Compound  Symmetry  Method  Colour parameter L*  a* coordinate in CIELAB color space  Color parameter b*  C*
cubic ScRu2Sb  Fm-3m  DFT (r2SCAN)  78  -3  10  11